Simulation summary

Sc4InS2 [Cmcm] | DFT (r2SCAN) | T$_c$ (μ* = 0.10): 0.46 K | T$_c$ (μ* = 0.16): 0.00 K
hexagonal ZrP | DFT (r2SCAN) | T$_c$ (μ* = 0.10): 0.00 K | T$_c$ (μ* = 0.16): 0.00 K
L21 YCu$_2$In | DFT (r2SCAN) | T$_c$ (μ* = 0.10): 0.24 K | T$_c$ (μ* = 0.16): 0.00 K
CaAu$_5$ [#216] | PBEsol + spin-orbit coupling | T$_c$ (μ* = 0.10): 0.27 K | T$_c$ (μ* = 0.16): 0.00 K
YNi$_2$Al$_3$ [#191] | DFT (r2SCAN) | T$_c$ (μ* = 0.10): 0.00 K | T$_c$ (μ* = 0.16): 0.00 K
Zr3SiC [Cmcm] | DFT (r2SCAN) | T$_c$ (μ* = 0.10): 0.89 K | T$_c$ (μ* = 0.16): 0.11 K
ordered ZrSb$_{0.5}$P$_{0.5}$ [#194] | DFT (r2SCAN) | T$_c$ (μ* = 0.10): 0.00 K | T$_c$ (μ* = 0.16): 0.00 K
YAuAl$_3$ [#107] | PBEsol + spin-orbit coupling | T$_c$ (μ* = 0.10): 0.00 K | T$_c$ (μ* = 0.16): 0.00 K
LaGe5 [Immm] | DFT (r2SCAN) | T$_c$ (μ* = 0.10): 9.2 K | T$_c$ (μ* = 0.16): 6.4 K
YNiGe$_3$ [#65] | DFT (r2SCAN) | T$_c$ (μ* = 0.10): 0.90 K | T$_c$ (μ* = 0.16): 0.17 K
NbTe$_3$ [#63] | PBEsol + spin-orbit coupling | T$_c$ (μ* = 0.10): 0.84 K | T$_c$ (μ* = 0.16): 0.17 K
ScNiAl$_2$ [#63] | DFT (r2SCAN) | T$_c$ (μ* = 0.10): 0.00 K | T$_c$ (μ* = 0.16): 0.00 K
ZrGe [Pnma] | DFT (r2SCAN) | T$_c$ (μ* = 0.10): 0.00 K | T$_c$ (μ* = 0.16): 0.00 K
Ca$_3$Zn$_3$Al [#63] | DFT (r2SCAN) | T$_c$ (μ* = 0.10): 0.24 K | T$_c$ (μ* = 0.16): 0.00 K
CuIn$_2$ [#225] | DFT (r2SCAN) | T$_c$ (μ* = 0.10): 0.11 K | T$_c$ (μ* = 0.16): 0.00 K
SrMg [#221] | DFT (r2SCAN) | T$_c$ (μ* = 0.10): 0.10 K | T$_c$ (μ* = 0.16): 0.00 K
Nb$_2$CAs MAX phase | DFT (r2SCAN) | T$_c$ (μ* = 0.10): 2.0 K | T$_c$ (μ* = 0.16): 0.43 K
Pt$_2$In$_3$ [#164] | PBEsol + spin-orbit coupling | T$_c$ (μ* = 0.10): 0.00 K | T$_c$ (μ* = 0.16): 0.00 K
Sc$_4$RhGa$_{12}$ [#229] | DFT (r2SCAN) | T$_c$ (μ* = 0.10): 0.17 K | T$_c$ (μ* = 0.16): 0.00 K